DFT results

Compound	Symmetry	Method	Result
Mn4Fe5	I4/mmm	DFT (r2SCAN)	volume of the conventional unit cell (18 atoms) 232.7 Å³
Mo2B	P63/mmc	DFT (r2SCAN)	conventional cell volume (Z = 2) 77.88 Å³
CaRbSbBr6	P-31c, No. 163	DFT-PBEsol	conventional cell volume 691.6 Å³; number of formula units Z 2; volume per atom 38.42 Å³
Ni7Pt2 intermetallic	P-31m, No. 162	DFT-PBEsol	volume of the unit cell 104.7 Å³; number of atoms in the cell 9